formula  symmetry  functional  remark  computed min. direct gap [eV]
CdAg$_{2}$SiTe$_{4}$  No. 82  HSE  -  1.44
Na₂Tm₂US₆  C2/m  r²SCAN  4f levels left out  0.98